Computed values

Bi₆GaO₁₂ (space group R3̄) by r2SCAN → electronic density of states N(EF) with SO coupling 0.54 per eV per atom